Simulation summary

According to r²SCAN, TiPtNiAl (F-43m) has a calculated E_gap of 0.00 eV.